{"compound": "SrCuSb2", "space_group": "P4/nmm, no. 129", "method": "r2SCAN+rVV10", "colour CIELAB (L*)": 73, "colour CIELAB (a*)": 10, "colour CIELAB (b*)": 29, "colour CIELAB (C*)": 31}
{"compound": "SrGeP", "space_group": "P4/nmm", "method": "r2SCAN+rVV10", "colour CIELAB (L*)": 69, "colour CIELAB (a*)": -9, "colour CIELAB (b*)": 7, "colour CIELAB (C*)": 12}